First-principles data

Zn0.3125Cd0.6875Se/Cd0.1875Mg0.8125S0.4375Se0.5625 on InP(001); HSE06 with spin–orbit coupling; conduction band step from the first layer to the second layer: 0.826 eV; valence band step from the second layer to the first layer: 0.869 eV; calculated energy gap of the first layer: 1.56 eV; calculated energy gap of the second layer: 3.25 eV
In0.125Al0.625Ga0.25As/GaAs on GaAs(110); HSE06 with spin–orbit coupling; conduction band step from the first layer to the second layer: -0.223 eV; valence band step from the second layer to the first layer: -0.273 eV; calculated energy gap of the first layer: 1.800 eV; calculated energy gap of the second layer: 1.304 eV
Sr0.5Pb0.5TiO3/KNbO3 on NdScO3(001); a dielectric-dependent hybrid with spin–orbit coupling (remark: this method failed a lab check: barrier for electrons); conduction band step from the first layer to the second layer: -0.560 eV
Ge/ZnxMg1−xS (x = 0.125) heterojunction, coherently strained to (110)-oriented Ge; HSE06 with spin–orbit coupling (remark: this method failed a lab check: barrier for electrons); conduction band step from the first layer to the second layer: 0.434 eV
GaAs0.1875P0.8125/GaAs on GaAs(001); HSE06 with spin–orbit coupling; conduction band step from the first layer to the second layer: -0.114 eV; valence band step from the second layer to the first layer: -0.215 eV; calculated energy gap of the first layer: 1.633 eV; calculated energy gap of the second layer: 1.304 eV
Si/Si1−xGex (x = 0.625) heterojunction, coherently strained to (001)-oriented Si; HSE06 with spin–orbit coupling; conduction band step from the first layer to the second layer: 0.226 eV; valence band step from the second layer to the first layer: -0.656 eV; calculated energy gap of the first layer: 1.12 eV; calculated energy gap of the second layer: 0.693 eV
KNbO3/KTaO3 heterojunction, coherently strained to (001)-oriented BaGeO3; a dielectric-dependent hybrid with spin–orbit coupling (remark: this method failed a lab check: barrier for electrons); conduction band step from the first layer to the second layer: 0.673 eV
GaAs0.1875Sb0.8125/In0.6875Al0.3125As on GaSb(001); HSE06 with spin–orbit coupling; conduction band step from the first layer to the second layer: -0.243 eV; valence band step from the second layer to the first layer: 0.576 eV; calculated energy gap of the first layer: 0.371 eV; calculated energy gap of the second layer: 0.704 eV
BaHfxTi1−xO3 (x = 0.75)/LaAlxLu1−xO3 (x = 0.5) heterojunction, coherently strained to (001)-oriented PrScO3; a dielectric-dependent hybrid with spin–orbit coupling (remark: this method failed a lab check: barrier for electrons); conduction band step from the first layer to the second layer: 2.30 eV
Zn0.4375Cd0.5625Se/Zn0.3125Cd0.6875S on Zn0.625Cd0.375Se(001); HSE06 with spin–orbit coupling; conduction band step from the first layer to the second layer: 0.0520 eV; valence band step from the second layer to the first layer: 0.531 eV; calculated energy gap of the first layer: 1.67 eV; calculated energy gap of the second layer: 2.25 eV
InxGa1−xAs (x = 0.25)/In0.5Al0.1875Ga0.3125P heterojunction, coherently strained to (001)-oriented GaAs; HSE06 with spin–orbit coupling; conduction band step from the first layer to the second layer: 0.534 eV; valence band step from the second layer to the first layer: 0.676 eV; calculated energy gap of the first layer: 0.950 eV; calculated energy gap of the second layer: 2.160 eV
K0.5Ag0.5SbO3/KTaO3 on K0.5Ag0.5SbO3(001); a dielectric-dependent hybrid with spin–orbit coupling (remark: this method failed a lab check: barrier for electrons); conduction band step from the first layer to the second layer: 2.064 eV
KxAg1−xNbO3 (x = 0.5)/BaTiO3 heterojunction, coherently strained to (001)-oriented K0.5Ag0.5NbO3; a dielectric-dependent hybrid with spin–orbit coupling (remark: this method failed a lab check: barrier for electrons); conduction band step from the first layer to the second layer: 0.419 eV
AlxGa1−xP (x = 0.8125)/GaAs heterojunction, coherently strained to (001)-oriented GaAs; HSE06 with spin–orbit coupling; conduction band step from the first layer to the second layer: 0.239 eV; valence band step from the second layer to the first layer: -0.788 eV; calculated energy gap of the first layer: 1.853 eV; calculated energy gap of the second layer: 1.304 eV
Si/Ge heterojunction, coherently strained to (001)-oriented Si0.5Ge0.5; HSE06 with spin–orbit coupling; conduction band step from the first layer to the second layer: 0.674 eV; valence band step from the second layer to the first layer: -0.785 eV; calculated energy gap of the first layer: 0.793 eV; calculated energy gap of the second layer: 0.681 eV [measured: the interface of Ge with Si: conduction band offset 0.16 eV (in size, average, amorphous or crystalline overlayers on (111), photoemission); the interface of Si with Ge: valence band offset 0.83 eV (Ge's edge is the higher, (100) face, pseudomorphic, strained Ge on Si substrate, X-ray photoelectron spectroscopy)]
LaxY1−xInO3 (x = 0.5)/LaScO3 heterojunction, coherently strained to (001)-oriented LaScO3; a dielectric-dependent hybrid with spin–orbit coupling (remark: this method failed a lab check: barrier for electrons); conduction band step from the first layer to the second layer: 1.230 eV
LaSc0.75Y0.25O3/LaInO3 on Ba0.5Pb0.5SnO3(001); a dielectric-dependent hybrid with spin–orbit coupling (remark: this method failed a lab check: barrier for electrons); conduction band step from the first layer to the second layer: -1.263 eV
InxGa1−xAs (x = 0.25)/InxGa1−xAs (x = 0.6875) heterojunction, coherently strained to (001)-oriented InP; HSE06 with spin–orbit coupling; conduction band step from the first layer to the second layer: -0.164 eV; valence band step from the second layer to the first layer: 0.033 eV; calculated energy gap of the first layer: 0.609 eV; calculated energy gap of the second layer: 0.477 eV
Ca0.5Pb0.5Zr0.25Hf0.75O3/La0.5Bi0.5Sc0.5Lu0.5O3 heterojunction, coherently strained to (001)-oriented La0.5Bi0.5Sc0.5Lu0.5O3; a dielectric-dependent hybrid with spin–orbit coupling (remark: this method failed a lab check: barrier for electrons); conduction band step from the first layer to the second layer: -0.633 eV
AgNbO3/KxNa1−xSbO3 (x = 0.5) heterojunction, coherently strained to (001)-oriented K0.5Na0.5SbO3; a dielectric-dependent hybrid with spin–orbit coupling (remark: this method failed a lab check: barrier for electrons); conduction band step from the first layer to the second layer: -1.045 eV
InxAl1−xAs (x = 0.0625)/GaAs1−xSbx (x = 0.9375) heterojunction, coherently strained to (001)-oriented InP; HSE06 with spin–orbit coupling; conduction band step from the first layer to the second layer: 0.226 eV; valence band step from the second layer to the first layer: -1.20 eV; calculated energy gap of the first layer: 1.66 eV; calculated energy gap of the second layer: 0.688 eV
AlAs1−xPx (x = 0.0625)/InxGa1−xP (x = 0.4375) heterojunction, coherently strained to (001)-oriented GaAs; HSE06 with spin–orbit coupling; conduction band step from the first layer to the second layer: 0.093 eV; valence band step from the second layer to the first layer: -0.125 eV; calculated energy gap of the first layer: 1.987 eV; calculated energy gap of the second layer: 1.955 eV
β-(AlxGa1−x)2O3 (x = 0.25)/β-(AlxIn1−x)2O3 (x = 0.75) heterojunction, coherently strained to (010)-oriented β-Ga2O3; a dielectric-dependent hybrid with spin–orbit coupling; conduction band step from the first layer to the second layer: 0.335 eV; calculated energy gap of the first layer: 5.44 eV; calculated energy gap of the second layer: 6.08 eV
AlAs0.875Sb0.125/Al0.9375Ga0.0625As on GaAs(001); HSE06 with spin–orbit coupling; conduction band step from the first layer to the second layer: 0.084 eV; valence band step from the second layer to the first layer: 0.260 eV; calculated energy gap of the first layer: 1.624 eV; calculated energy gap of the second layer: 1.968 eV